LiScSi2O6 (space group P21/c)
functional: r2SCAN shifted to the HSE06 gap
refractive index extrapolated to infinite wavelength: 1.67
ε∞: 2.80
refractive index at 589 nm: 1.69
long-wavelength Δn: 0.010
refractive-index anisotropy at 589 nm: 0.011
Vd: 65
expt.: LiScSi2O6 (spodumene type, C2/c): refractive index = 1.716 (at 589 nm, greatest principal value)

tetragonal Nd₂Pd₂O₅ (space group P4₂/m)
functional: HSE06
remark: 4f levels left out
computed smallest direct gap: 3.06 eV